Within DFT (PBEsol), wurtzite LiBr is found to have a cell volume of 97.98 Å³ and a number of formula units Z of 2.

TaTiCo₆ (Pmm2, orthorhombic) was studied in SevenNet-0 (machine-learned potential) (remark: doubtful: it relaxed to a cell whose proportions differ from the given one's by over 8%), where its conventional cell volume equals 94.43 Å³ and its number of atoms in the cell equals 8.

Within r²SCAN+D4, Ag₈C₃₁N₂₄S (P1, triclinic) is found to have a cell volume of 970.2 Å³ and a number of formula units Z of 1.

SiGe (P6₃mc, hexagonal) was studied in DFT (r2SCAN), where its cell volume V equals 340.8 Å³, its number of formula units Z equals 8 and its volume per atom equals 21.30 Å³.

BaCaMgTeO₆ (F4̄3m, cubic) was studied in PBE+D3(BJ), where its conventional cell volume equals 522.9 Å³ and its number of formula units Z equals 4.

CaHg2Zn2Te5 (R3m) was studied in r²SCAN+D3(BJ), where its unit cell volume (hexagonal axes) equals 1002 Å³ and its number of atoms in the cell equals 30.

InBNSb (R3m, rhombohedral) was studied in PBE+D3(BJ), where its unit-cell volume (hexagonal axes, Z = 3) equals 207.3 Å³.

PdCoNi₂ (F4̄3m, cubic) was studied in DFT (PBE), where its conventional cell volume (16 atoms) equals 197.4 Å³.

HfSiO₄ (F4̄3m, cubic) was studied in PET-OMat-S (machine-learned potential), where its volume of the conventional unit cell equals 560.2 Å³ and its number of formula units Z equals 4.

Cs₂MnF₄ (I4/mmm, tetragonal) was studied in SevenNet-0 (machine-learned potential), where its volume of the unit cell (Z = 2) equals 292.9 Å³.

Within rev-vdW-DF2, Sb₂AsTeSe (C2/m, monoclinic) is found to have a unit cell volume of 561.6 Å³ and a number of atoms in the cell of 20.

TiTaWPt (F-43m) was studied in rSCAN, where its unit cell volume (Z = 4) equals 258.4 Å³ and its volume per atom equals 16.15 Å³.

Within DFT (r2SCAN), NaInO₂ (R3̄m, rhombohedral) is found to have a cell volume (hexagonal axes) of 148.4 Å³ and a number of formula units Z of 3.

Cu₄P (I4/m, tetragonal) was studied in DFT (r2SCAN), where its unit cell volume equals 117.5 Å³ and its number of formula units Z equals 2.

Sr₂SiN₂Cl₂ (C2/m, monoclinic) was studied in DFT-LDA, where its unit-cell volume equals 294.2 Å³ and its number of atoms in the cell equals 14.

La₂Cu₂Al₃Ga₃ (C2, monoclinic) was studied in r²SCAN+D3(BJ)-ATM+SOC, where its cell volume V (20 atoms) equals 379.3 Å³.